Calculated properties

Calculations on Co2Ga2Ge (P-3m1) with DFT (r2SCAN) yield a formation energy from the elements of -0.15 eV/atom.
Calculations on C22H16CoN14S2 (P-1) with r²SCAN+rVV10 yield a m_h* at 9° from [101] of 13 mₑ.
Calculations on VCrC2 (R-3m) with DFT (r2SCAN) yield a volume per atom of 8.9 Å^3/atom.
Calculations on Cs2Ca2BiAs (P4mm) with hybrid DFT (HSE06) yield a theoretical energy band gap of 1.83 eV.